Computed values

Task: estimate the hybrid DFT (HSE06) result for Ca2Ce3PuN6 (C2/m).
Answer: theoretical bandgap E_g for a single spin orientation 2.07 eV

Task: estimate the r²SCAN+rVV10 result for monoclinic Cl6CuHK2 (P21/c).
Answer: per-atom electron population of the occupied Cl(3p) states 5.5 and DOS-weighted average of E − E_VBM over occupied Cl 3p states -1.51 eV

Q: What does hybrid DFT (HSE06) give for cubic MnPtTaTi (F-43m) (remark: without LO-TO splitting)?
A: The highest Γ-point phonon frequency is 256 1/cm.

Q: What does HSE06 + spin-orbit coupling give for p-type transport in monoclinic barium gallate (Cc) (remark: The holes are so heavy that they may hop rather than move in bands, which the calculation assumes)?
A: The 900 K Seebeck coefficient when doped to 1e+18 carriers per cubic centimeter is 851 μV K⁻¹, the 900 K Seebeck coefficient when doped to 1e+19 carriers per cubic centimeter is 653 μV K⁻¹, the 900 K Seebeck coefficient when doped to 1e+20 carriers per cubic centimeter is 454 μV K⁻¹ and the 900 K Seebeck coefficient when doped to 1e+21 carriers per cubic centimeter is 257 μV K⁻¹.